Simulation summary

At the r2SCAN with HSE06 band edges level, Cl_O in tetragonal K2UO4 (potassium uranate) in I4/mmm, #139 (reduced coordinates (0, 0, 0.15), position 4e) (remark: further charges may be stable) shows a N_unpaired (q = +1) of 0.00 and a N_unpaired (q = 0) of 1.

According to r2SCAN with HSE06 band edges, Al_N in triclinic Al17O21N3 in P1, #1 (site 1a: 0.48 0.24 0.51) has a N_unpaired (q = +3) of 1, a N_unpaired (q = 0) of 0.00, a N_unpaired (q = -1) of 1 and a N_unpaired (q = -2) of 0.00.